formula & symmetry & experiment & theory & remark & ΔE_f [eV atom⁻¹] \\
\hline
monoclinic Li4SiS4 & C2/c & - & r2SCAN & - & -1.29 \\
cubic lithium actinium hydride (LiAcH3) & Pm-3m & - & r2SCAN & - & -0.46 \\
TlFe2S3 & Cmcm & - & PBE & - & -0.48 \\
CuS & C2/m & CuS (P63/mmc): formation enthalpy -53.1 kJ/mol (298 K) & PBE & - & -0.11 \\
Rb4OBr2 & I4/mmm & - & r2SCAN & - & -1.60 \\
Ba3SnS & Pnma & - & r2SCAN+rVV10 & - & -1.41 \\
CsO & I4/mmm & CsO (Immm): formation enthalpy -1.306 eV/atom & r2SCAN+U & - & -0.91 \\
rhombohedral scandium tin chloride (ScSn3Cl9) & R-3 & - & r2SCAN+rVV10 & - & -1.58 \\
rhombohedral AlBNAs & R3m & - & SCAN & doubtful: it includes the strain energy of another functional's geometry & -0.71 \\
tetragonal praseodymium copper silicide (PrCu2Si2) & I4/mmm & - & r2SCAN & - & -0.61 \\
trigonal scandium zirconium hydride (ScZr2H5) & P3m1 & - & r2SCAN & - & -0.59 \\
La2Lu5Ru2Rh2 & I4/mmm & - & r2SCAN & - & -0.57 \\
orthorhombic Ba3GeTeS4 & Pnma & - & HSEsol & - & -1.75 \\
Cs5GdTe4 & P-4m2 & - & PBE & - & -1.13 \\
rhombohedral nickel vanadium oxide (NiVO3) & R-3 & - & r2SCAN+rVV10 & - & -2.10 \\
monoclinic MgHgPO4 & C2/c & - & r2SCAN+rVV10 & - & -2.27 \\